{"compound": "C20H20AsF6O4S8", "space_group": "P-1", "method": "r2SCAN+rVV10", "carbon 2p occupation number per atom": 2.6, "carbon 2p band centre (filled states only, Fermi level at zero) [eV]": -6.86, "hydrogen 1s occupation number per atom": 0.6, "hydrogen 1s band centre (filled states only, Fermi level at zero) [eV]": -6.86, "arsenic 4s occupation number per atom": 0.6, "arsenic 4s band centre (filled states only, Fermi level at zero) [eV]": -13.30}
{"compound": "Ca₃Cu₄Si₄", "space_group": "#71", "method": "DFT-r2SCAN", "copper 3d occupation number per atom": 9.7, "copper 3d band centre (filled states only, Fermi level at zero) [eV]": -3.13, "silicon 3p occupation number per atom": 3.6, "silicon 3p band centre (filled states only, Fermi level at zero) [eV]": -2.42}